orthorhombic Zn4PtBa (Pmma, No. 51) | r²SCAN | ρλ figure of merit along the worst transport axis: 31.1 ×10⁻¹⁶ Ω m²
cubic Al2Ho (Fd-3m, No. 227) | r²SCAN | main component V_zz of the EFG tensor at Ho: 0.00 ×10²¹ V/m² | main component V_zz of the EFG tensor at Al: 1.11 ×10²¹ V/m² | quadrupole asymmetry parameter for aluminum: 0.00 | size of the Al NMR quadrupolar coupling C_Q: 3.94 MHz | frequency of the uppermost Al NQR line: 1.18 MHz
monolayer MoSe2 on V(110) | r2SCAN+rVV10 | unrelaxed interfacial cleavage energy: 1.844 J m⁻² | monolayer–substrate separation: 2.251 Å | contact work function: 4.924 eV | change in vacuum level upon adsorption of the 2D material: -0.357 eV
monoclinic Pt2Eu5 (C2/c, No. 15) | r²SCAN | elastic stiffness constant C46: -0.8 GPa
MgTi3Ni4 (R-3m) | r²SCAN | CIE L*: 73 | a* coordinate in CIELAB color space: -3 | CIELAB yellow-blue coordinate b*: -5 | CIELAB chroma: 6
rhombohedral ZnHfS3O12 (R3c, No. 161) | r2SCAN+SOC | electronic band gap at the r2SCAN+SOC level: 5.32 eV
tetragonal AlNi15Ti4 (P4/mmm, No. 123) | r²SCAN | mean Bader effective charge Q_B of Ti: 1.46 e | mean Bader effective charge Q_B of Ni: -0.52 e | mean Bader effective charge Q_B of Al: 2.01 e
Sc2TaCo9 (R-3m) | r²SCAN | computed VBM–CBM gap: 0.0 eV